Calculated properties

With vdW-DF-C09, we obtain for Cu₄MoSO₁₀ (Cm) (remark: doubtful: it includes the strain energy of another functional's geometry) an enthalpy of mixing ΔH_mix from the C2/m end members Cu₂MoO₅ and Cu₂SO₅ of 4.366 meV/atom.